Simulation summary

DD-RSH-CAM run on KAg5S3 (P-62c), S vacancy, site 6h at 0.09 0.87 0.25 (remark: further charges may be stable) finished: (+2/+1) charge transition level above the VBM = 0.04 eV, (+2/+1) charge transition level below the CBM = 1.77 eV, (+1/0) charge transition level above the VBM = 0.62 eV, (+1/0) charge transition level below the CBM = 1.19 eV
HSE06 run on GeSeS (P21/c, #14), Se-on-Ge antisite defect (Se_Ge) (remark: further charges may be stable) finished: (+2/0) charge transition level above the VBM = 0.84 eV, (+2/0) charge transition level below the CBM = 1.78 eV